Task: estimate the r2SCAN with HSE06 band edges result for substitutional Zr on the La site (ZrLa) in LaSbO₄ (space group P2₁/c) (at the allowed chemical potentials that minimize its formation energy) (remark: further charges may be stable).
Answer: charge-state +1 formation energy (EF at the VB maximum) -1.72 eV and charge-state -1 formation energy (EF at the VB maximum) 5.83 eV

Q: What does r2SCAN with HSE06 band edges give for substitutional Al on the Sc site (AlSc) in Sc₂Se₃ (space group Fddd) (16g (0.12, 0.12, 0.04), in the defect's most favourable growth limit)?
A: The charge-state 0 formation energy (EF at the VB maximum) is 0.54 eV.

Q: What does r2SCAN with HSE06 band edges give for Si on N's site in Ca4(CN2)N2 (space group Pnma) (site 4c at 0.45 0.25 0.13, in the growth that favours it most) (remark: further charges may be stable)?
A: The charge-state 0 formation energy (EF at the VB maximum) is 4.64 eV and the charge-state -1 formation energy (EF at the VB maximum) is 5.29 eV.

Task: estimate the r2SCAN with HSE06 band edges result for substitutional N on the Se site (NSe) in bytízite (Cu₃SbSe₃) (4c site (0.01, 0.25, 0.36), most favorable growth conditions for this defect).
Answer: charge-state 0 formation energy (EF at the VB maximum) 2.98 eV and charge-state -1 formation energy (EF at the VB maximum) 3.01 eV

Task: estimate the r2SCAN with HSE06 band edges result for a Hg vacancy (VHg) in ordered Hg₀.₅Zn₀.₅S (space group Pmn2₁) (at the allowed chemical potentials that minimize its formation energy) (remark: further charges may be stable).
Answer: charge-state +4 formation energy (EF at the VB maximum) 0.91 eV, charge-state +2 formation energy (EF at the VB maximum) 0.53 eV, charge-state 0 formation energy (EF at the VB maximum) 1.60 eV and charge-state -2 formation energy (EF at the VB maximum) 2.85 eV

Q: What does r2SCAN+rVV10 with HSE06 band edges give for substitutional F on the Se site (FSe) in In₂TeSe₄ (space group I4/m) (at the allowed chemical potentials that minimize its formation energy)?
A: The charge-state +1 formation energy (EF at the VB maximum) is 0.22 eV and the charge-state -1 formation energy (EF at the VB maximum) is 2.64 eV.

Task: estimate the r2SCAN+rVV10 with HSE06 band edges result for Cd on Te's site in wurtzite CdTe (space group P63mc) (in the growth that favours it most).
Answer: charge-state +2 formation energy (EF at the VB maximum) 0.47 eV, charge-state +1 formation energy (EF at the VB maximum) 1.32 eV, charge-state 0 formation energy (EF at the VB maximum) 2.19 eV, charge-state -1 formation energy (EF at the VB maximum) 3.64 eV and charge-state -2 formation energy (EF at the VB maximum) 5.57 eV

Task: estimate the r2SCAN+rVV10 with HSE06 band edges result for a Cu-on-Sn antisite (CuSn) in Cu₂CdSnTe₄ (space group I4̄2m) (at the allowed chemical potentials that minimize its formation energy).
Answer: charge-state -2 formation energy (EF at the VB maximum) 1.84 eV and charge-state -3 formation energy (EF at the VB maximum) 2.98 eV

Q: What does r2SCAN with HSE06 band edges give for a P vacancy (VP) in CuPt-ordered GaAs₀.₅P₀.₅ (at the allowed chemical potentials that minimize its formation energy) (remark: further charges may be stable)?
A: The charge-state +1 formation energy (EF at the VB maximum) is 1.97 eV, the charge-state 0 formation energy (EF at the VB maximum) is 2.57 eV, the charge-state -1 formation energy (EF at the VB maximum) is 3.27 eV, the charge-state -2 formation energy (EF at the VB maximum) is 4.38 eV and the charge-state -3 formation energy (EF at the VB maximum) is 5.39 eV.

Q: What does r2SCAN+rVV10 with HSE06 band edges give for Ge vacancy in GeS2 (space group P42/nmc) (in the growth that favours it most)?
A: The charge-state +2 formation energy (EF at the VB maximum) is 1.85 eV, the charge-state +1 formation energy (EF at the VB maximum) is 1.65 eV, the charge-state 0 formation energy (EF at the VB maximum) is 2.05 eV, the charge-state -1 formation energy (EF at the VB maximum) is 3.45 eV, the charge-state -2 formation energy (EF at the VB maximum) is 5.01 eV and the charge-state -3 formation energy (EF at the VB maximum) is 7.80 eV.

Q: What does r2SCAN with HSE06 band edges give for interstitial O in BaGeSi3O9 (space group P-6c2) (in the growth that favours it most) (remark: further charges may be stable)?
A: The charge-state 0 formation energy (EF at the VB maximum) is 3.56 eV, the charge-state -1 formation energy (EF at the VB maximum) is 6.08 eV and the charge-state -2 formation energy (EF at the VB maximum) is 8.87 eV.

Task: estimate the r2SCAN+rVV10 with HSE06 band edges result for substitutional N on the P site (NP) in AgP₁₅ (space group P1̄) (2i, frac. coords. 0.37 0.55 0.63, growth conditions minimizing the defect's E_form).
Answer: charge-state 0 formation energy (EF at the VB maximum) 1.18 eV

Task: estimate the r2SCAN with HSE06 band edges result for a Bi-on-S antisite (BiS) in AgBiS₂ (space group R3̄m) (at the allowed chemical potentials that minimize its formation energy) (remark: further charges may be stable).
Answer: charge-state +3 formation energy (EF at the VB maximum) 1.18 eV, charge-state +2 formation energy (EF at the VB maximum) 1.61 eV, charge-state 0 formation energy (EF at the VB maximum) 2.51 eV and charge-state -1 formation energy (EF at the VB maximum) 2.53 eV

Q: What does r2SCAN+rVV10 with HSE06 band edges give for Sn on As's site in Ba2Sr3As4 (space group P21/c) (site 4e at 0.0 0.11 0.61, in the growth that favours it most)?
A: The charge-state -1 formation energy (EF at the VB maximum) is 1.01 eV.

Q: What does r2SCAN with HSE06 band edges give for substitutional Al on the Si site (AlSi) in Ag₂ZnSiSe₄ (space group I4̄) (at the allowed chemical potentials that minimize its formation energy)?
A: The charge-state 0 formation energy (EF at the VB maximum) is 0.89 eV and the charge-state -1 formation energy (EF at the VB maximum) is 1.08 eV.

Q: What does r2SCAN with HSE06 band edges give for a F vacancy (VF) in ordered Ba₀.₅Sr₀.₅CuSeF (space group P4mm) (at the allowed chemical potentials that minimize its formation energy)?
A: The charge-state +1 formation energy (EF at the VB maximum) is 0.78 eV, the charge-state 0 formation energy (EF at the VB maximum) is 2.43 eV and the charge-state -1 formation energy (EF at the VB maximum) is 5.38 eV.